Simulation summary

DFT-r2SCAN gives Ca₆BiO₈ in Fm3̄m a mean Ca Bader volume of 12.0 Å3, a mean Bi Bader volume of 14.9 Å3 and a mean O Bader volume of 17.0 Å3.
DFT-r2SCAN predicts that NiAs-type AlP in P63/mmc has a mean Al Bader volume of 5.4 Å3 and a mean P Bader volume of 26.6 Å3.